RbI(110)/RhF3(01-12) by r2SCAN+rVV10 -> work of separation 0.880 J/m², shortest distance across 2.64 Å, interface dipole -2.62 eV
MoO3(100)/ZnSnP2(110) by r2SCAN+rVV10 -> work of separation 0.42 J/m², shortest distance across 1.65 Å, interface dipole 1.04 eV